According to r²SCAN, Er2Fe2Si2C in C2/m (remark: 4f moments left out) has a logarithmic volume derivative of the magnetic moment of 4.66 and a modulus of hydrostatic compression of 110 GPa.
According to r²SCAN, NbMnP2 in Pnma has a logarithmic volume derivative of the magnetic moment of 1.52 and a modulus of hydrostatic compression of 132 GPa.
According to r²SCAN+U, CaVO3 in C2/c has a logarithmic volume derivative of the magnetic moment of 0.57 and a modulus of hydrostatic compression of 182 GPa.
According to r²SCAN, Cr3CN in Cmcm has a logarithmic volume derivative of the magnetic moment of 2.16 and a modulus of hydrostatic compression of 180 GPa.
At the r²SCAN level, Co2Pt3Cu in P4/mmm shows a logarithmic volume derivative of the magnetic moment of 0.30 and a modulus of hydrostatic compression of 224 GPa.
At the r²SCAN level, Mg5ZrAg4 in P4/mmm shows a logarithmic volume derivative of the magnetic moment of 1.17 and a modulus of hydrostatic compression of 70.0 GPa.
According to r²SCAN, Ti3WMn2 in P4/mmm has a logarithmic volume derivative of the magnetic moment of 1.52 and a modulus of hydrostatic compression of 105 GPa.
At the r²SCAN level, CoPt2 in P-3m1 shows a logarithmic volume derivative of the magnetic moment of 0.40 and a modulus of hydrostatic compression of 230 GPa.
According to r²SCAN, AgMgPdF6 in C2/c has a logarithmic volume derivative of the magnetic moment of -0.77 and a modulus of hydrostatic compression of 44.4 GPa.
According to r²SCAN+U, CaFe2O4-type NaTi2O4 has a logarithmic volume derivative of the magnetic moment of 0.26 and a modulus of hydrostatic compression of 157 GPa.
According to r²SCAN+rVV10, Sr2Ni in C2/m has a logarithmic volume derivative of the magnetic moment of 0.66 and a modulus of hydrostatic compression of 13.4 GPa.
At the r²SCAN+U level, MgMn2V4O12 in C2 shows a logarithmic volume derivative of the magnetic moment of 0.14 and a modulus of hydrostatic compression of 81.2 GPa.